compound; symmetry; functional; result
LaPtSnH2; P63/mmc; r²SCAN; "Drude plasma frequency 4.20 eV; √⟨v_F²⟩ 6.82 ×10⁵ m/s; ρλ 19.7 ×10⁻¹⁶ Ω m²; minimum plasma energy ħω_p 3.38 eV; maximum plasma frequency 5.48 eV; ρλ along the most favorable axis 12.3 ×10⁻¹⁶ Ω m²"
GaAuSc; P6̄m2, hexagonal; r²SCAN; "Drude plasma frequency 3.84 eV; √⟨v_F²⟩ 5.93 ×10⁵ m/s; ρλ 20.9 ×10⁻¹⁶ Ω m²; minimum plasma energy ħω_p 3.56 eV; maximum plasma frequency 4.35 eV; ρλ along the most favorable axis 15.7 ×10⁻¹⁶ Ω m²"
Al₂NiLu; Cmcm, orthorhombic; r²SCAN; "Drude plasma frequency 4.19 eV; √⟨v_F²⟩ 5.47 ×10⁵ m/s; ρλ 16.7 ×10⁻¹⁶ Ω m²; minimum plasma energy ħω_p 3.33 eV; maximum plasma frequency 5.09 eV; ρλ along the most favorable axis 11.6 ×10⁻¹⁶ Ω m²"
Zn₂Ru₂CaB; P4/mmm, tetragonal; r²SCAN; "Drude plasma frequency 3.18 eV; √⟨v_F²⟩ 3.08 ×10⁵ m/s; ρλ 17.1 ×10⁻¹⁶ Ω m²; minimum plasma energy ħω_p 2.94 eV; maximum plasma frequency 3.60 eV; ρλ along the most favorable axis 15.2 ×10⁻¹⁶ Ω m²"
Ca2TiPt3Si4; P-4m2; r²SCAN; "Drude plasma frequency 3.66 eV; √⟨v_F²⟩ 4.88 ×10⁵ m/s; ρλ 18.7 ×10⁻¹⁶ Ω m²; minimum plasma energy ħω_p 1.89 eV; maximum plasma frequency 4.28 eV; ρλ along the most favorable axis 14.1 ×10⁻¹⁶ Ω m²"
SnPd₁₂Mn₃; P4/mmm, tetragonal; r²SCAN; "Drude plasma frequency 4.24 eV; √⟨v_F²⟩ 3.60 ×10⁵ m/s; ρλ 12.2 ×10⁻¹⁶ Ω m²; minimum plasma energy ħω_p 3.85 eV; maximum plasma frequency 4.42 eV; ρλ along the most favorable axis 11.1 ×10⁻¹⁶ Ω m²"
NbTi₃Hf; P1̄, triclinic; r²SCAN; "Drude plasma frequency 2.48 eV; √⟨v_F²⟩ 1.92 ×10⁵ m/s; ρλ 16.8 ×10⁻¹⁶ Ω m²; minimum plasma energy ħω_p 2.01 eV; maximum plasma frequency 2.77 eV; ρλ along the most favorable axis 14.4 ×10⁻¹⁶ Ω m²"
Ga₃Ho; Pm3̄m, cubic; r²SCAN; "Drude plasma frequency 7.24 eV; √⟨v_F²⟩ 9.39 ×10⁵ m/s; ρλ 9.53 ×10⁻¹⁶ Ω m²"